First-principles data

r2SCAN with HSE06 band edges gives Cu_Mg in orthorhombic H10Mg3Rb4 in No. 64 (8f lattice site located at 0, 0.12, 0.84) (remark: further charges may be stable) an E(3+/1+) - E_VBM of 0.68 eV, an E_CBM - E(3+/1+) of 3.78 eV, an E(1+/0) - E_VBM of 2.35 eV, an E_CBM - E(1+/0) of 2.11 eV, an E(0/1−) - E_VBM of 2.49 eV and an E_CBM - E(0/1−) of 1.97 eV.
r2SCAN+rVV10 with HSE06 band edges gives F_Se in rhombohedral Ga7Se10 in No. 155 (crystallographic site 9d, x/a = 0.59, y/b = 0, z/c = 0) (remark: further charges may be stable) an E(1+/1−) - E_VBM of 1.38 eV and an E_CBM - E(1+/1−) of 1.17 eV.
r2SCAN with HSE06 band edges gives Zr_La in monoclinic GaLa2N3 in No. 15 (8f lattice site located at 0.24, 0.21, 0.85) (remark: further charges may be stable) an E(1+/0) - E_VBM of 2.47 eV and an E_CBM - E(1+/0) of 0.15 eV.
HSE06 predicts that N_S in tetragonal CuLaOS in No. 129 has an E(1+/0) - E_VBM of 0.24 eV, an E_CBM - E(1+/0) of 2.66 eV, an E(0/1−) - E_VBM of 0.88 eV and an E_CBM - E(0/1−) of 2.02 eV.
DD-RSH-CAM gives H_i in rhombohedral MgSe2Zn in No. 160 an E(1+/1−) - E_VBM of 2.21 eV and an E_CBM - E(1+/1−) of 1.37 eV.
HSE06 predicts that H_i in monoclinic O8ScSe2V in No. 14 has an E(1+/0) - E_VBM of 1.52 eV and an E_CBM - E(1+/0) of 2.43 eV.
r2SCAN with HSE06 band edges predicts that K_Cs in β-Cs2I4O11 (atomic position 4e: 0.37, 0.25, 0.43) has an E(0/2−) - E_VBM of 3.02 eV and an E_CBM - E(0/2−) of 1.31 eV.
r2SCAN+rVV10 with HSE06 band edges predicts that V_S in orthorhombic S7Sb2Ta2 in No. 44 (Wyck. 4d, x/a = 0, y/b = 0.31, z/c = 0.18) (remark: further charges may be stable) has an E(0/2−) - E_VBM of 0.65 eV and an E_CBM - E(0/2−) of 0.00 eV.
PBE0 predicts that F_O–V_Al in alpha-Al2O3 in No. 167 (remark: F_O–v_Al(+3) can rearrange into a lower defect; the host may rearrange around F_O–v_Al(+3); the host may rearrange around F_O–v_Al(+2)) has an E(3+/2+) - E_VBM of 0.59 eV.
HSE06 predicts that Mg_Na in tetragonal NaRbS in No. 129 (remark: further charges may be stable) has an E(1+/0) - E_VBM of 3.39 eV and an E_CBM - E(1+/0) of 0.08 eV.
HSE06 predicts that F on S's site in BiCuPtS3 in P212121 (site 4a at 0.24 0.13 0.91) has an E(1+/1−) - E_VBM of 0.89 eV and an E_CBM - E(1+/1−) of 0.39 eV.
DD-RSH-CAM predicts that Ba on Au's site in BaSr4Au2O8 in I4/mmm has an E(0/1−) - E_VBM of 2.18 eV and an E_CBM - E(0/1−) of 2.22 eV.
r2SCAN with HSE06 band edges predicts that Ni_Mg in columbite-type MgO6V2 in No. 60 (remark: further charges may be stable) has an E(2+/1+) - E_VBM of 0.81 eV, an E_CBM - E(2+/1+) of 2.75 eV, an E(1+/0) - E_VBM of 0.97 eV and an E_CBM - E(1+/0) of 2.60 eV.
r2SCAN+rVV10 with HSE06 band edges gives Te_Zn in rhombohedral CdTe2Zn in No. 160 an E(1+/0) - E_VBM of 0.36 eV, an E_CBM - E(1+/0) of 1.33 eV, an E(0/1−) - E_VBM of 1.16 eV, an E_CBM - E(0/1−) of 0.53 eV, an E(1−/2−) - E_VBM of 1.19 eV and an E_CBM - E(1−/2−) of 0.50 eV.
HSE06 gives H_i in tetragonal Al2Ca3O6 in No. 139 an E(1+/1−) - E_VBM of 1.73 eV and an E_CBM - E(1+/1−) of 2.48 eV.
HSE06 predicts that Al on Mg's site in Mg2Cd2Te3Se in C2 has an E(1+/0) - E_VBM of 2.29 eV and an E_CBM - E(1+/0) of 0.03 eV.
HSE06 predicts that V_La in H-BLaO3 has an E(1−/3−) - E_VBM of 1.54 eV and an E_CBM - E(1−/3−) of 4.72 eV.
r2SCAN with HSE06 band edges predicts that Mg on La's site in LaVO4 in P21/c has an E(3+/2+) - E_VBM of 0.42 eV, an E_CBM - E(3+/2+) of 4.73 eV, an E(2+/1+) - E_VBM of 1.08 eV, an E_CBM - E(2+/1+) of 4.07 eV, an E(1+/1−) - E_VBM of 1.46 eV and an E_CBM - E(1+/1−) of 3.69 eV.
r2SCAN+rVV10 with HSE06 band edges predicts that Si on Al's site in CdAl4Sb4S in R3m (site 3a at 0 0 0.6) has an E(1+/0) - E_VBM of 1.32 eV and an E_CBM - E(1+/0) of 0.02 eV.
r2SCAN with HSE06 band edges gives Ni_Ga in tetragonal AgCd2GaS4 in No. 121 (remark: further charges may be stable) an E(0/1−) - E_VBM of 1.13 eV and an E_CBM - E(0/1−) of 0.97 eV.
DD-RSH-CAM gives V_O in triclinic Hf7O16Zr in No. 2 (Wyck. 2i, x/a = 0.24, y/b = 0.95, z/c = 0.36) (remark: further charges may be stable) an E(2+/1+) - E_VBM of 4.24 eV, an E_CBM - E(2+/1+) of 2.46 eV, an E(1+/0) - E_VBM of 4.84 eV and an E_CBM - E(1+/0) of 1.87 eV.
DD-RSH-CAM predicts that N_O in triclinic C6H5K2NaO7 in No. 2 (Wyck. 2i, x/a = 0.41, y/b = 0.09, z/c = 0.2) has an E(1+/0) - E_VBM of 3.99 eV, an E_CBM - E(1+/0) of 5.31 eV, an E(0/1−) - E_VBM of 5.76 eV and an E_CBM - E(0/1−) of 3.54 eV.
HSE06 gives Mg_La in cubic Bi4Cu3La3 in No. 220 an E(0/1−) - E_VBM of 0.01 eV and an E_CBM - E(0/1−) of 0.52 eV.
DD-RSH-CAM predicts that Mg on In's site in In2TiO5 in Pnma (site 4c at 0.17 0.25 0.74) has an E(0/1−) - E_VBM of 1.84 eV and an E_CBM - E(0/1−) of 2.67 eV.
HSE06 predicts that Mg on Y's site in LaY3O6 in C2 (site 4c at 0.24 0.28 0.74) has an E(1+/1−) - E_VBM of 0.99 eV and an E_CBM - E(1+/1−) of 4.20 eV.
r2SCAN+rVV10 with HSE06 band edges gives F_S in monoclinic P2S7 in No. 14 (atomic position 4e: 0.45, 0.1, 0.62) an E(1+/1−) - E_VBM of 1.64 eV and an E_CBM - E(1+/1−) of 1.32 eV.
DD-RSH-CAM gives Sn_In in monoclinic GaIn3N4 in No. 8 (2a site at (0.49, 0, 0.49)) (remark: further charges may be stable) an E(1+/0) - E_VBM of 0.98 eV and an E_CBM - E(1+/0) of 0.00 eV.
r2SCAN with HSE06 band edges predicts that H_i in monoclinic N3Sr2V in No. 15 has an E(1+/1−) - E_VBM of 2.05 eV and an E_CBM - E(1+/1−) of 0.49 eV.
HSE06 gives S_Si in tetragonal S2Si an E(1−/2−) - E_VBM of 2.74 eV, an E_CBM - E(1−/2−) of 1.46 eV, an E(2−/4−) - E_VBM of 4.20 eV and an E_CBM - E(2−/4−) of 0.00 eV.
DD-RSH-CAM gives Ta_i in orthorhombic LaO4Ta (remark: The perfect crystal gains by a distortion that a defect or a carrier set off in another calculation, so it is probably unstable at 0 K, and these numbers are for the undistorted form) an E(5+/4+) - E_VBM of 4.94 eV, an E_CBM - E(5+/4+) of 1.21 eV, an E(4+/2+) - E_VBM of 5.08 eV, an E_CBM - E(4+/2+) of 1.06 eV, an E(2+/1+) - E_VBM of 5.16 eV and an E_CBM - E(2+/1+) of 0.98 eV.
r2SCAN+rVV10 with HSE06 band edges gives Cl_O in monoclinic HO4PSn in No. 14 (atomic position 4e: 0.49, 0.08, 0.77) an E(1+/1−) - E_VBM of 2.40 eV and an E_CBM - E(1+/1−) of 2.05 eV.
HSE06 gives V_O in tetragonal O4SrW (remark: further charges may be stable) an E(2+/1+) - E_VBM of 2.48 eV, an E_CBM - E(2+/1+) of 3.57 eV, an E(1+/0) - E_VBM of 3.41 eV and an E_CBM - E(1+/0) of 2.64 eV.